Simulation summary

Cu3La8O16 (P1) by r²SCAN → B/G 2.17, P-wave velocity V_P 5.77 km s⁻¹, shear wave velocity 3.08 km s⁻¹, Debye-averaged speed of sound 3.44 km s⁻¹, Debye temperature (Θ_D) 429 K, κ_min 1.2 W/mK
In2Sr8Ge (C2/m) by r²SCAN (remark: metallic, and in good metals electrons carry most of the heat) → B/G 1.53, P-wave velocity V_P 3.18 km s⁻¹, shear wave velocity 1.88 km s⁻¹, Debye-averaged speed of sound 2.08 km s⁻¹, Debye temperature (Θ_D) 182 K, κ_min 0.33 W/mK
TiMoRh6 (P4/mmm) by r²SCAN (remark: metallic, and in good metals electrons carry most of the heat) → B/G 1.68, P-wave velocity V_P 6.61 km s⁻¹, shear wave velocity 3.81 km s⁻¹, Debye-averaged speed of sound 4.23 km s⁻¹, Debye temperature (Θ_D) 523 K, κ_min 1.4 W/mK
Sc5SiS5 (C2/m) by r²SCAN (remark: metallic, and in good metals electrons carry most of the heat) → B/G 1.43, P-wave velocity V_P 7.15 km s⁻¹, shear wave velocity 4.30 km s⁻¹, Debye-averaged speed of sound 4.75 km s⁻¹, Debye temperature (Θ_D) 523 K, κ_min 1.2 W/mK
InY5Se4 (I4/m) by r2SCAN+rVV10 (remark: metallic, and in good metals electrons carry most of the heat) → B/G 1.69, P-wave velocity V_P 4.80 km s⁻¹, shear wave velocity 2.76 km s⁻¹, Debye-averaged speed of sound 3.06 km s⁻¹, Debye temperature (Θ_D) 312 K, κ_min 0.67 W/mK
MgNi2RhB (P4/mmm) by r²SCAN (remark: metallic, and in good metals electrons carry most of the heat) → B/G 1.97, P-wave velocity V_P 6.45 km s⁻¹, shear wave velocity 3.55 km s⁻¹, Debye-averaged speed of sound 3.95 km s⁻¹, Debye temperature (Θ_D) 515 K, κ_min 1.4 W/mK
Mn2Y2Si2C (C2/m) by r²SCAN (remark: metallic, and in good metals electrons carry most of the heat) → B/G 1.47, P-wave velocity V_P 6.09 km s⁻¹, shear wave velocity 3.64 km s⁻¹, Debye-averaged speed of sound 4.02 km s⁻¹, Debye temperature (Θ_D) 471 K, κ_min 1.1 W/mK
Cs2Cd2Te2S (C2/m) by r2SCAN+rVV10 → B/G 2.02, P-wave velocity V_P 2.66 km s⁻¹, shear wave velocity 1.45 km s⁻¹, Debye-averaged speed of sound 1.62 km s⁻¹, Debye temperature (Θ_D) 145 K, κ_min 0.28 W/mK
CuPt9Zr2 (P4/mmm) by r²SCAN (remark: metallic, and in good metals electrons carry most of the heat) → B/G 2.74, P-wave velocity V_P 4.47 km s⁻¹, shear wave velocity 2.22 km s⁻¹, Debye-averaged speed of sound 2.49 km s⁻¹, Debye temperature (Θ_D) 296 K, κ_min 0.79 W/mK
CuLu2B4O10 (P2_1/c) by r²SCAN → B/G 1.71, P-wave velocity V_P 7.37 km s⁻¹, shear wave velocity 4.22 km s⁻¹, Debye-averaged speed of sound 4.69 km s⁻¹, Debye temperature (Θ_D) 675 K, κ_min 2.1 W/mK
FeLa2Ge2 (C2/m) by r²SCAN (remark: metallic, and in good metals electrons carry most of the heat) → B/G 1.69, P-wave velocity V_P 4.21 km s⁻¹, shear wave velocity 2.42 km s⁻¹, Debye-averaged speed of sound 2.69 km s⁻¹, Debye temperature (Θ_D) 278 K, κ_min 0.61 W/mK
Dion–Jacobson layered perovskite Nb3Ca2RbO10 by r²SCAN → B/G 2.92, P-wave velocity V_P 5.77 km s⁻¹, shear wave velocity 2.80 km s⁻¹, Debye-averaged speed of sound 3.14 km s⁻¹, Debye temperature (Θ_D) 385 K, κ_min 1.1 W/mK
ZnZrLa2 (P4mm) by r²SCAN (remark: metallic, and in good metals electrons carry most of the heat) → B/G 1.21, P-wave velocity V_P 3.28 km s⁻¹, shear wave velocity 2.06 km s⁻¹, Debye-averaged speed of sound 2.27 km s⁻¹, Debye temperature (Θ_D) 225 K, κ_min 0.46 W/mK
TiV3N4 (Pm-3m) by r²SCAN (remark: metallic, and in good metals electrons carry most of the heat) → B/G 1.76, P-wave velocity V_P 9.20 km s⁻¹, shear wave velocity 5.23 km s⁻¹, Debye-averaged speed of sound 5.82 km s⁻¹, Debye temperature (Θ_D) 829 K, κ_min 2.5 W/mK
MnGaRuO6 (P42nm) by r2SCAN+U → B/G 2.30, P-wave velocity V_P 7.84 km s⁻¹, shear wave velocity 4.11 km s⁻¹, Debye-averaged speed of sound 4.60 km s⁻¹, Debye temperature (Θ_D) 636 K, κ_min 1.9 W/mK
TlRbSiSe2S (C2/m) by r2SCAN+rVV10 → B/G 2.07, P-wave velocity V_P 2.53 km s⁻¹, shear wave velocity 1.37 km s⁻¹, Debye-averaged speed of sound 1.53 km s⁻¹, Debye temperature (Θ_D) 147 K, κ_min 0.31 W/mK
PdSi3P2 (P1) by r²SCAN → B/G 1.51, P-wave velocity V_P 7.35 km s⁻¹, shear wave velocity 4.36 km s⁻¹, Debye-averaged speed of sound 4.83 km s⁻¹, Debye temperature (Θ_D) 557 K, κ_min 1.3 W/mK
NiLaBC (P4/nmm) by r²SCAN (remark: metallic, and in good metals electrons carry most of the heat) → B/G 2.16, P-wave velocity V_P 5.89 km s⁻¹, shear wave velocity 3.15 km s⁻¹, Debye-averaged speed of sound 3.52 km s⁻¹, Debye temperature (Θ_D) 436 K, κ_min 1.2 W/mK
GaHf4C3 (P6_3/mmc) by r²SCAN (remark: metallic, and in good metals electrons carry most of the heat) → B/G 1.27, P-wave velocity V_P 5.64 km s⁻¹, shear wave velocity 3.49 km s⁻¹, Debye-averaged speed of sound 3.85 km s⁻¹, Debye temperature (Θ_D) 471 K, κ_min 1.2 W/mK
Co2ScSb (Fm-3m) by r²SCAN (remark: metallic, and in good metals electrons carry most of the heat) → B/G 1.84, P-wave velocity V_P 5.63 km s⁻¹, shear wave velocity 3.17 km s⁻¹, Debye-averaged speed of sound 3.52 km s⁻¹, Debye temperature (Θ_D) 427 K, κ_min 1.1 W/mK
α-Tb2S3 by r²SCAN → B/G 2.08, P-wave velocity V_P 4.74 km s⁻¹, shear wave velocity 2.57 km s⁻¹, Debye-averaged speed of sound 2.86 km s⁻¹, Debye temperature (Θ_D) 305 K, κ_min 0.70 W/mK
Na2C2O4N8·3H2O (C2) by r²SCAN → B/G 2.61, P-wave velocity V_P 4.39 km s⁻¹, shear wave velocity 2.21 km s⁻¹, Debye-averaged speed of sound 2.48 km s⁻¹, Debye temperature (Θ_D) 338 K, κ_min 1.0 W/mK
GaCu3Pd4 (I4/mmm) by r²SCAN (remark: metallic, and in good metals electrons carry most of the heat) → B/G 3.58, P-wave velocity V_P 4.76 km s⁻¹, shear wave velocity 2.15 km s⁻¹, Debye-averaged speed of sound 2.42 km s⁻¹, Debye temperature (Θ_D) 303 K, κ_min 0.89 W/mK
Ba3WN4 (Pbca) by r²SCAN → B/G 2.31, P-wave velocity V_P 3.52 km s⁻¹, shear wave velocity 1.85 km s⁻¹, Debye-averaged speed of sound 2.07 km s⁻¹, Debye temperature (Θ_D) 221 K, κ_min 0.52 W/mK
AgPt3Sc4 (R-3m) by r²SCAN (remark: metallic, and in good metals electrons carry most of the heat) → B/G 3.68, P-wave velocity V_P 4.27 km s⁻¹, shear wave velocity 1.90 km s⁻¹, Debye-averaged speed of sound 2.15 km s⁻¹, Debye temperature (Θ_D) 243 K, κ_min 0.65 W/mK
Bi2Pd4Zr3Sb2 (I-42m) by r²SCAN → B/G 2.52, P-wave velocity V_P 4.31 km s⁻¹, shear wave velocity 2.20 km s⁻¹, Debye-averaged speed of sound 2.46 km s⁻¹, Debye temperature (Θ_D) 256 K, κ_min 0.59 W/mK
TiCr3Cu2S8 (R-3m) by r²SCAN (remark: metallic, and in good metals electrons carry most of the heat) → B/G 2.43, P-wave velocity V_P 6.07 km s⁻¹, shear wave velocity 3.13 km s⁻¹, Debye-averaged speed of sound 3.50 km s⁻¹, Debye temperature (Θ_D) 403 K, κ_min 1.0 W/mK
Ca3Sr2As4 (P2_1/c) by r2SCAN+rVV10 → B/G 1.51, P-wave velocity V_P 4.70 km s⁻¹, shear wave velocity 2.79 km s⁻¹, Debye-averaged speed of sound 3.08 km s⁻¹, Debye temperature (Θ_D) 308 K, κ_min 0.64 W/mK
Bi4P6Se18 (P-1) by r2SCAN+rVV10 → B/G 1.66, P-wave velocity V_P 2.84 km s⁻¹, shear wave velocity 1.64 km s⁻¹, Debye-averaged speed of sound 1.82 km s⁻¹, Debye temperature (Θ_D) 182 K, κ_min 0.38 W/mK
NbCo2Ir (Cmcm) by r²SCAN (remark: metallic, and in good metals electrons carry most of the heat) → B/G 1.83, P-wave velocity V_P 5.46 km s⁻¹, shear wave velocity 3.07 km s⁻¹, Debye-averaged speed of sound 3.42 km s⁻¹, Debye temperature (Θ_D) 431 K, κ_min 1.2 W/mK
AsS (Pbcn) by r2SCAN+rVV10 → B/G 1.52, P-wave velocity V_P 3.38 km s⁻¹, shear wave velocity 2.00 km s⁻¹, Debye-averaged speed of sound 2.21 km s⁻¹, Debye temperature (Θ_D) 234 K, κ_min 0.52 W/mK
WNi2Rh6 (C2/m) by r²SCAN (remark: metallic, and in good metals electrons carry most of the heat) → B/G 2.04, P-wave velocity V_P 5.91 km s⁻¹, shear wave velocity 3.22 km s⁻¹, Debye-averaged speed of sound 3.59 km s⁻¹, Debye temperature (Θ_D) 451 K, κ_min 1.2 W/mK